* Pa$_{3}$Tl$_{2}$KS$_{8}$ (R3m): r²SCAN+rVV10 energy above the ground-state hull 118 meV per atom, cohesive energy (E$_{coh}$) 5.11 eV/atom, density of states at the Fermi level 0.24 per eV per atom, band-structure Sommerfeld coefficient γ$_{band}$ 7.8 mJ/(mol K²), crystal density 5.29 g/cm³, ΔE$_{f}$ with SOC -1.468 eV/atom
* Zn$_{3}$AuSr (I4mm): r2SCAN energy above the ground-state hull 33 meV per atom, cohesive energy (E$_{coh}$) 2.33 eV/atom, density of states at the Fermi level 0.50 per eV per atom, band-structure Sommerfeld coefficient γ$_{band}$ 5.90 mJ/(mol K²), crystal density 7.75 g/cm³, ΔE$_{f}$ with SOC -0.414 eV/atom
* Al2WN4 (R-3): r²SCAN, quasi-harmonic to first order, at constant pressure, with the electrons' part, if any heat capacity at constant pressure at 300 K (r2SCAN) 112.0 J/(mol K)
* WNb$_{2}$HfC$_{4}$ (R3m): PBEsol+DMFT electronic specific heat coefficient 6.256 mJ/(mol K²)
* MoS$_{2}$ (C2/m): PBEsol+DMFT electronic specific heat coefficient 2.754 mJ/(mol K²)
* CoZnTi$_{4}$N$_{2}$ (Amm2): PBEsol+DMFT electronic specific heat coefficient 16.848 mJ/(mol K²)
* CHN5O3 (Cc): r²SCAN+rVV10 constant-volume heat capacity at 50 K 28 J/(mol K), constant-volume heat capacity at 100 K 55 J/(mol K), constant-volume heat capacity at 200 K 89 J/(mol K), constant-volume heat capacity at 298 K 118 J/(mol K), constant-volume heat capacity at 600 K 180 J/(mol K), constant-volume heat capacity at 1000 K 216 J/(mol K)
* CrCsSO$_{6}$ (P312), cell parameters taken from CsMoSO$_{6}$: PBEsol+DMFT electronic specific heat coefficient 45.387 mJ/(mol K²)